Calculated properties

At the HSE06 level, FeRh4Ge3 (iron rhodium germanide) (P4/mmm, tetragonal) (remark: another spin order may be lower) shows a net moment of 4.30 μB/formula unit.
According to r2SCAN, V6FeCo (I4/mmm) has a net moment of 0.00 μB/formula unit.
According to r2SCAN+rVV10, W2Ir3B5 (Imm2) has a net moment of 0.00 μB/formula unit.
At the r2SCAN+rVV10 level, tetraarsenic pentasulfide (As4S5) (P2_1, monoclinic) shows a net moment of 0.00 μB/formula unit.
At the r2SCAN level, Li6AsF3 (Cmcm, orthorhombic) shows a net moment of 0.00 μB/formula unit.
At the LDA (VWN) level, CaMnSe2 (calcium manganese selenide) (I4_1/amd, tetragonal) shows a net moment of 0.00 μB/formula unit.
According to r2SCAN, CrCo3P2 (P21/m) has a net moment of 0.00 μB/formula unit.
According to vdW-DF-C09, Pt3Ni2Cu intermetallic (P4/mmm, tetragonal) has a net moment of 1.73 μB/formula unit.
According to r2SCAN+U, Al2VF9 (aluminum vanadium fluoride) (P-3m1, trigonal) (remark: the magnetic order is undecided) has a net moment of 2.00 μB/formula unit.
At the r2SCAN level, CaGa4 intermetallic (I4/mmm, tetragonal) shows a net moment of 0.00 μB/formula unit.
At the r2SCAN level, Sc6Ni2Si (scandium nickel silicide) (Immm, orthorhombic) shows a net moment of 0.00 μB/formula unit.
According to r2SCAN, scheelite-type lead tungsten oxide (I4_1/a, tetragonal) has a net moment of 0.00 μB/formula unit.
At the r2SCAN+U level, LiSbSiO4 (P1, triclinic) shows a net moment of 0.00 μB/formula unit.
At the WC level, CrPtPdNi intermetallic (P2/m, monoclinic) (remark: not the ground state) shows a net moment of 3.36 μB/formula unit.
At the TM level, Ni3AgN (Pm-3m) shows a net moment of 0.77 μB/formula unit.
According to r2SCAN, BaPdPb3 intermetallic (I4mm, tetragonal) has a net moment of 0.00 μB/formula unit.
At the r2SCAN+rVV10 level, moly disulfide (MoS2) (P-6m2, hexagonal) shows a net moment of 0.00 μB/formula unit.
According to r2SCAN+SOC, Ca2Co3Au (R-3m) (remark: another spin order may be lower) has a net moment of 3.94 μB/formula unit.
At the WC level, θ-manganese mononitride (I4/mmm, tetragonal) shows a net moment of 0.00 μB/formula unit.
At the PBEsol level, FePt2Mn intermetallic (Pmmm, orthorhombic) shows a net moment of 0.00 μB/formula unit.
According to r2SCAN, Sc4Ir3Zn intermetallic (I4/mmm, tetragonal) has a net moment of 0.00 μB/formula unit.
According to r2SCAN, Ag2Au5 intermetallic (C2/c, monoclinic) has a net moment of 0.00 μB/formula unit.
At the HSE06 level, pre-perovskite lead(II) titanate shows a net moment of 0.00 μB/formula unit.
At the r2SCAN+U level, Ca2ZrMoO6 (P21/c) shows a net moment of 0.00 μB/formula unit.